DFT results

With LDA, we obtain for VSe2 (P-3m1, #164) (remark: not the ground state; doubtful) a net magnetic moment of 0.00 μB per formula unit.

Calculations on double perovskite Ba2CaOsO6 with WC (remark: not the ground state) yield a magnetic moment of 1.54 μB/formula unit.